Ca in 10 nm of Al3Ga25In8N36; HSE06 with charge correction, with the valence edge from PBE+U shifted to HSE06; defect level (VBM = 0) 0.5811 eV
Sb center in GaN; VASP (PBE+U); defect level (VBM = 0) 0.8243 eV; PL energy 2.20 eV; radiative capture coefficient Cn 2.43 10⁻¹³ cm³/s
Ca defect in 1e17 cm⁻³ doped Ga21In15N36 of thickness 250 nm; VASP (HSE06 on PBE+U geometries); defect level (VBM = 0) 0.4753 eV; OCV 1.50 V; log10 of the current density in the dark -25.5 A/cm²
Al9Ga12In15N36:Ba (10 nm thick); VASP (HSE06 on PBE+U geometries); defect level (VBM = 0) 1.153 eV; capture barrier for electrons 0.146 eV; base-10 logarithm of the SRH lifetime τ_SRH -8.14 s; log10(IQE) at J = 10 A cm⁻² 0.0985 %